{"formula": "YMnB3C", "sg": "Pbam", "xc": "GGA-PBE", "unit cell volume [Å³]": 221.0, "number of atoms in the cell": 24}
{"formula": "AlGaN2", "sg": "Cm", "xc": "MACE-MPA-0 (machine-learned potential)", "unit cell volume (24 atoms) [Å³]": 268.4}
{"formula": "AgAlO2 (silver aluminate)", "sg": "I-42d", "xc": "DFT-LDA", "unit-cell volume [Å³]": 193.9, "number of formula units Z": 4, "volume per atom [Å³]": 12.12}
{"formula": "Cu1 Pt1 Y2", "sg": "Fm-3m", "xc": "DFT-LDA", "unit cell volume (16 atoms) [Å³]": 314.3}
{"formula": "Al2 Ba1 O5 Pd1", "sg": "Cmcm", "xc": "r2SCAN meta-GGA", "unit-cell volume [Å³]": 518.0, "number of formula units Z": 4}
{"formula": "Pd1 Rh1 Y1 Zn1", "sg": "F-43m", "xc": "GGA-PBEsol", "unit cell volume [Å³]": 264.8, "number of formula units Z": 4, "volume per atom [Å³]": 16.55}
{"formula": "Au1 Rh1 V1 W1", "sg": "Pmmm", "xc": "MACE-MPA-0 (machine-learned potential)", "volume of the conventional unit cell (Z = 1) [Å³]": 60.79, "volume per atom [Å³]": 15.20}
{"formula": "Cu1 F1 P1 Sn1", "sg": "P4/mmm", "xc": "CHGNet 0.3.0 (machine-learned potential)", "cell volume [Å³]": 72.62, "number of atoms in the cell": 4}
{"formula": "Sc2PtAlS", "sg": "P4/nmm", "xc": "r2SCAN meta-GGA", "cell volume V (10 atoms) [Å³]": 179.5}
{"formula": "BaCa2F6", "sg": "C2/m", "xc": "DFT-LDA", "volume of the conventional unit cell [Å³]": 261.9, "number of atoms in the cell": 18, "volume per atom [Å³]": 14.55}
{"formula": "Bi1 Cd1 Cl6 Cs1", "sg": "P312", "xc": "PET-OMAD-S (machine-learned potential)", "unit cell volume [Å³]": 316.7, "number of atoms in the cell": 9}
{"formula": "Cr7 Mg5 O16", "sg": "C2221", "xc": "r2SCAN meta-GGA", "unit cell volume [Å³]": 1156, "number of formula units Z": 4}
{"formula": "ScAgHfSe4", "sg": "Imma", "xc": "GGA-PBEsol", "unit-cell volume [Å³]": 678.7, "number of formula units Z": 4}
{"formula": "Bi1 Ca1 Na1", "sg": "P4/nmm", "xc": "r2SCAN+rVV10", "cell volume [Å³]": 181.7, "number of atoms in the cell": 6, "volume per atom [Å³]": 30.29}
{"formula": "orthorhombic dimolybdenum carbide", "xc": "PET-OMAD-S (machine-learned potential)", "conventional cell volume (Z = 4) [Å³]": 146.4, "volume per atom [Å³]": 12.20}
{"formula": "Br1 F1 Rb1", "sg": "I4/mmm", "xc": "PET-MAD-S 1.6 (machine-learned potential)", "cell volume V (12 atoms) [Å³]": 320.5}
{"formula": "NaCuAlS3", "sg": "Imm2", "xc": "GGA-PBE", "unit cell volume (Z = 2) [Å³]": 218.8}
{"formula": "ordered CdS0.4Se0.2Te0.4", "sg": "R3m", "xc": "PET-MAD-S 1.6 (machine-learned potential)", "volume of the unit cell (hexagonal axes) [Å³]": 893.2, "number of atoms in the cell": 30}
{"formula": "Cs3 H4 K1", "sg": "Cmmm", "xc": "GGA-PBEsol", "volume of the conventional unit cell [Å³]": 456.5, "number of formula units Z": 2}
{"formula": "Al7 Co2 Fe2", "sg": "C2/m", "xc": "EAM (force field)", "unit cell volume (22 atoms) [Å³]": 332.9}
{"formula": "Al1 As2 Ga3 P1 Sb1", "sg": "Pm", "xc": "GFN1-xTB (tight binding)", "volume of the conventional unit cell [Å³]": 192.9, "number of formula units Z": 1}
{"formula": "CaMnTiN3", "sg": "C2/m", "xc": "r2SCAN+rVV10", "cell volume V (Z = 4) [Å³]": 274.6, "volume per atom [Å³]": 11.44}
{"formula": "Mo3 N4 Ta3", "sg": "P4mm", "xc": "GGA-PBEsol", "volume of the unit cell [Å³]": 114.2, "number of atoms in the cell": 10}
{"formula": "Bi5 Er8 Pb3 Te24", "sg": "Cm", "xc": "r2SCAN+rVV10", "unit cell volume (Z = 2) [Å³]": 2737, "volume per atom [Å³]": 34.21}
{"formula": "Hf1 S1 Se1", "sg": "Pmn21", "xc": "r2SCAN+D3(BJ)", "unit cell volume [Å³]": 289.9, "number of formula units Z": 4}
{"formula": "Y5 Zn1", "sg": "P4/mmm", "xc": "DFT-LDA", "unit cell volume [Å³]": 160.4, "number of formula units Z": 1}
{"formula": "Au2 Cu1 Mg3", "sg": "Cmmm", "xc": "mBEEF", "volume of the unit cell [Å³]": 196.9, "number of atoms in the cell": 12}
{"formula": "As2 Ba2 Ge1", "sg": "P21/c", "xc": "r2SCAN meta-GGA", "unit cell volume (Z = 4) [Å³]": 637.2}
{"formula": "Al4 In1 Ir5", "sg": "P4/mmm", "xc": "GGA-PBEsol", "unit cell volume [Å³]": 140.2, "number of formula units Z": 1}
{"formula": "KO8", "sg": "I4mm", "xc": "DFT-LDA", "conventional cell volume [Å³]": 246.0, "number of formula units Z": 2}
{"formula": "Ge3 Pd1 Pt3 Si1", "sg": "Pm", "xc": "GGA-PBE", "unit cell volume (Z = 1) [Å³]": 132.7}
{"formula": "Hf1 O6 Sr2 Ti1", "sg": "Pmm2", "xc": "SevenNet-0 (machine-learned potential)", "unit cell volume [Å³]": 134.2, "number of formula units Z": 1}